DFT results

formula, space group, theory, result
monoclinic Mn2Au5 intermetallic, C2/m, r2SCAN meta-GGA, bare plasma frequency ω_pl 4.89 eV; RMS Fermi velocity 7.87 ×10⁵ m/s; product of electrical resistivity ρ and carrier mean free path λ 16.7 ×10⁻¹⁶ Ω m²; lowest plasma frequency ω_p 4.50 eV; highest plasma frequency ω_p in any direction 5.47 eV; ρ × λ (best axis) 13.6 ×10⁻¹⁶ Ω m²
monoclinic Mg2ZnAl3 intermetallic, Cm, r2SCAN meta-GGA, bare plasma frequency ω_pl 5.78 eV; RMS Fermi velocity 10.4 ×10⁵ m/s; product of electrical resistivity ρ and carrier mean free path λ 16.2 ×10⁻¹⁶ Ω m²; lowest plasma frequency ω_p 5.08 eV; highest plasma frequency ω_p in any direction 6.58 eV; ρ × λ (best axis) 12.5 ×10⁻¹⁶ Ω m²
cubic magnesium ruthenium rhodium germanide MgRuRhGe, F-43m, r2SCAN meta-GGA, bare plasma frequency ω_pl 5.99 eV; RMS Fermi velocity 8.33 ×10⁵ m/s; product of electrical resistivity ρ and carrier mean free path λ 11.4 ×10⁻¹⁶ Ω m²
La3Ir2Cu2Si4, Immm, r2SCAN meta-GGA, bare plasma frequency ω_pl 3.22 eV; RMS Fermi velocity 3.75 ×10⁵ m/s; product of electrical resistivity ρ and carrier mean free path λ 19.1 ×10⁻¹⁶ Ω m²; lowest plasma frequency ω_p 3.07 eV; highest plasma frequency ω_p in any direction 3.40 eV; ρ × λ (best axis) 18.4 ×10⁻¹⁶ Ω m²